DFT results

formula  space group  case  experiment  functional  bulk modulus [GPa]
HLi  #225  at a pressure of 20 GPa  HLi (Fm-3m) at ambient pressure: bulk modulus = 32.35 GPa (single crystal, 298 K, 7Li isotope, adiabatic)  PET-OMAD-S (machine-learned potential)  165